Computed values

Pt(110) on top of Pt$_{5}$Se$_{4}$(001) | r²SCAN+rVV10 | ideal work of separation (W$_{sep}$) 2.60 J m⁻² | shortest interatomic distance across the interface 2.46 Å | junction contact potential 0.233 eV
P-421c Pd4S(001) on P213 PdGa(100) | r²SCAN+rVV10 | ideal work of separation (W$_{sep}$) 3.56 J m⁻² | shortest interatomic distance across the interface 2.46 Å | junction contact potential 0.09 eV
F-43m HoAuSn(110) on R-3m RbTbS2(10-11) | r²SCAN+rVV10 | ideal work of separation (W$_{sep}$) 0.998 J m⁻² | shortest interatomic distance across the interface 2.66 Å | interface dipole barrier 1.94 eV
TiN(001)/corundum-structured Al$_{2}$O$_{3}$(01$\bar{1}$2) interface | r²SCAN+rVV10 (remark: this method failed a lab check: a work of adhesion's change between two substrates) | separation work 0.950 J m⁻² | W$_{adh}$ (upper limit 2 × metal surface energy) 0.955 J m⁻² | Young's contact angle 118 °
MoB(001) on top of CaO(100) | r²SCAN+rVV10 (remark: this method failed a lab check: work of separation) | ideal work of separation (W$_{sep}$) 0.873 J m⁻²
K$_{3}$AuO(110) on top of CaF$_{2}$(110) | r²SCAN+rVV10 | ideal work of separation (W$_{sep}$) 0.599 J m⁻² | shortest interatomic distance across the interface 2.28 Å | interface dipole barrier -2.07 eV
hexagonal Co(0001) on top of Mg$_{4}$Nb$_{2}$O$_{9}$(0001) | r²SCAN+rVV10 (remark: this method failed a lab check: work of separation) | ideal work of separation (W$_{sep}$) 0.846 J m⁻²
TaC(100) on top of Bi(0001) | r²SCAN+rVV10 | ideal work of separation (W$_{sep}$) 0.71 J m⁻² | shortest interatomic distance across the interface 2.91 Å | junction contact potential -0.50 eV
Fm-3m GeTe(100) on Fm-3m AgCl(100) | r²SCAN+rVV10 | ideal work of separation (W$_{sep}$) 0.52 J m⁻² | shortest interatomic distance across the interface 2.77 Å | interface dipole barrier -0.73 eV
NiB(110) on top of CaMoO$_{4}$(001) | r²SCAN+rVV10 (remark: this method failed a lab check: work of separation) | ideal work of separation (W$_{sep}$) 0.79 J m⁻²
β-W(110) on top of Au(110) | r²SCAN+rVV10 | ideal work of separation (W$_{sep}$) 4.26 J m⁻² | shortest interatomic distance across the interface 2.67 Å | junction contact potential -0.91 eV
RuAl(110)/KCl(110) interface | r²SCAN+rVV10 (remark: this method failed a lab check: a work of adhesion's change between two substrates) | separation work 0.49 J m⁻² | W$_{adh}$ (upper limit 2 × metal surface energy) 0.49 J m⁻² | Young's contact angle 145 °